SevenNet-0 (machine-learned potential) predicts that ScPtNiCu in #47 has a volume of the conventional unit cell of 57.37 Å³ and a number of atoms in the cell of 4.
r2SCAN+rVV10 gives Cs₂SnAs₂ in #72 a unit cell volume of 785.4 Å³, a number of atoms in the cell of 20 and a volume per atom of 39.27 Å³.
DFT-PBEsol predicts that MgInGa4S8 in F-43m has a unit cell volume of 1109 Å³, a number of atoms in the cell of 56 and a volume per atom of 19.80 Å³.
DFT-HSE06 predicts that LiHg₂TlSe₂S₂ in #5 has a cell volume V (Z = 2) of 424.2 Å³ and a volume per atom of 26.51 Å³.
DFT-r2SCAN predicts that Sr₄V₄O₁₁ in #5 has a unit cell volume of 491.7 Å³, a number of atoms in the cell of 38 and a volume per atom of 12.94 Å³.
GFN1-xTB (tight binding) predicts that InGa3N3As in P3m1 has a volume of the unit cell of 131.0 Å³ and a number of formula units Z of 1.
DFT-PBEsol gives CsIF₂ in #194 a unit cell volume of 259.3 Å³, a number of atoms in the cell of 8 and a volume per atom of 32.42 Å³.
DFT-HSE06 predicts that La2FeMoO6 in P21/c has a conventional cell volume of 252.8 Å³ and a number of formula units Z of 2.